{"formula": "orthorhombic Ac₂Hg₅", "sg": "Ibam", "xc": "r²SCAN", "net magnetic moment per f.u. [μB]": 0.00}
{"formula": "hexagonal PrRh₆Ge₄", "sg": "P6̄m2", "xc": "r²SCAN", "remark": "4f moments left out", "magnetic moment [μB/formula unit]": 0.00}
{"formula": "monoclinic K₉Al₃H₄F₁₄", "sg": "P2₁/c", "xc": "r²SCAN", "magnetic moment [μB per formula unit]": 0.00}
{"formula": "monoclinic aluminum arsenite", "sg": "C2/c", "xc": "r2SCAN+rVV10", "magnetic moment [μB per formula unit]": 0.00}
{"formula": "tetragonal Mn₂CdSi", "sg": "P4/mmm", "xc": "HSE", "remark": "another spin order may be lower", "total magnetic moment [μB/formula unit]": 8.24}
{"formula": "hexagonal YCuSn", "sg": "P6₃mc", "xc": "r²SCAN", "net magnetic moment [μB/formula unit]": 0.00}
{"formula": "orthorhombic PdP₂O₆", "sg": "Pmna", "xc": "r²SCAN", "net moment per formula unit [μB]": 0.00}
{"formula": "CrVO4-type gallium phosphate", "xc": "r²SCAN", "net moment [μB/formula unit]": 0.00}
{"formula": "orthorhombic PbPr₃Te₂", "sg": "Immm", "xc": "r2SCAN+rVV10", "remark": "4f moments left out", "total spin moment [μB/formula unit]": 0.00}
{"formula": "tetragonal Li₂ZnIn₂", "sg": "P4/m", "xc": "r²SCAN", "net magnetic moment [μB/formula unit]": 0.00}
{"formula": "cubic Mn₄Fe₂B", "sg": "Fd3̄m", "xc": "GGA-PBE", "remark": "another spin order may be lower", "net magnetic moment per f.u. [μB]": 5.23}
{"formula": "LuCo2InO6", "sg": "Pmc21", "xc": "r²SCAN", "net magnetic moment per f.u. [μB]": 0.00}